[HSE] Si(110) on top of AgAlS₂(110) (remark: this method missed its lab check): valence band lineup (Si measured from AgAlS₂) = 1.71 eV, conduction band lineup (Si measured from AgAlS₂) = -0.35 eV
[r²SCAN + spin-orbit coupling] SrSbSe₂F (#129) (remark: The undoped crystal's own electrons and holes change the coefficient by 10 μV/K or more up to 10¹⁹ per cm³ at 300 K, up to 10¹⁹ at 600 K and up to 10²⁰ at 900 K, and the second set's often at heavier doping and lower temperature too. Those values, of which some even have their sign reversed, hang on the gap, and on giving electrons and holes the same relaxation time. r2SCAN usually makes a gap too narrow. HSE06 gives these bands a gap of 0.06 eV): σ/τ at zero doping and T = 300 K = 3.4 ×10¹⁸ per Ω m s, σ/τ at zero doping and T = 600 K = 8.1 ×10¹⁸ per Ω m s, σ/τ at zero doping and T = 900 K = 14 ×10¹⁸ per Ω m s
[r²SCAN+rVV10 with HSE06 band edges] AlInAg₂Te₄ (#82), Ni_In defect: ε(0/-1) − E_v = 0.53 eV, E_c − ε(0/-1) = 0.99 eV
[r²SCAN+rVV10] ZrSe3 (P21/m): theoretical density = 5.66 g/cc, cohesive energy of the solid = 4.76 eV/atom
[r²SCAN] CoMoB (#62): vibrational free energy at 50 K = 62 meV per atom, vibrational free energy at 100 K = 61 meV per atom, vibrational free energy at 200 K = 54 meV per atom, vibrational free energy at 298 K = 38 meV per atom, vibrational free energy at 600 K = -46 meV per atom, vibrational free energy at 1000 K = -215 meV per atom
[r²SCAN] ZnCo₂La (#160): real part of the relative permittivity at 633 nm = -0.59, ε″(633 nm) = 21
[r²SCAN+rVV10] Ag₂SrSiSe₄ (#23): n(Ag 4d) per atom summed over filled states = 9.8, centroid of the occupied Ag 4d PDOS (E_VBM = 0) = -4.66 eV, n(Si 3p) per atom summed over filled states = 2.3, n(Se 4p) per atom summed over filled states = 4.8, centroid of the occupied Se 4p PDOS (E_VBM = 0) = -3.94 eV
[r²SCAN] TiAg₂SrS₄ (#23): largest thickness-shear coupling k² = 2.8 %, maximum e_31,f = 0.29 C/m2, maximum piezoelectric energy-harvesting figure of merit (FOM) = 0.59 GPa
[r²SCAN] Y₅Ge₄ (#64), T = 300 K: heat-carrier mean free path (median) = 14 nm, median v_g (heat carriers) = 2.6 km s⁻¹, median relaxation time of heat-carrying phonons = 6.0 ps
[r²SCAN+rVV10] CoIrTiGe (#119), +1% axial strain in the [001] direction: volume = 13.2 A^3/atom
[HSE] Ta₄AlS₈ (#194): calculated E_g = 0.00 eV
[r²SCAN+rVV10] TeSeF (P-1): ⟨ε_2^inter⟩ (800–2500 nm) = 12
[r²SCAN] Cl (Cmce), at 1.5 GPa: conduction-band effective mass = 3.83 mₑ
[r²SCAN] Sn₂TiO₄ (#135): n-type DOS effective mass = 1.9 mₑ, N_c at 300 K = 6.5e+19 cm^-3, energy separation to the next conduction band = 0.04 eV, hole mass = 1.2 mₑ, m*_DOS,h = 2.8 mₑ, valence-band effective DOS at 300 K = 1.2e+20 cm^-3
[r²SCAN+rVV10] HfSe₃(101) covered by Sn(100), coincidence cell 3 (remark: this method failed a lab check: work of separation): work per unit area to separate the interface into two free surfaces = 0.570 J/m²
[r²SCAN] MnLaSb₂ (#129): bulk elastic modulus = 63 GPa